Calculated properties

P<sub>2</sub>S<sub>6</sub>Sn<sub>2</sub> [Pc], conduction-band electrons | r²SCAN + SOC | Seebeck coefficient α for a doping density of 1e+18/cm³ at 900 K -666 uV/K | Seebeck coefficient α for a doping density of 1e+19/cm³ at 900 K -468 uV/K | Seebeck coefficient α for a doping density of 1e+20/cm³ at 900 K -272 uV/K | Seebeck coefficient α for a doping density of 1e+21/cm³ at 900 K -96 uV/K
(101) chalcopyrite Ga<sub>0.5</sub>Al<sub>0.5</sub>N surface, terminated by a half layer of N over Ga | r2SCAN | surface energy per unit area 3.66 J/m2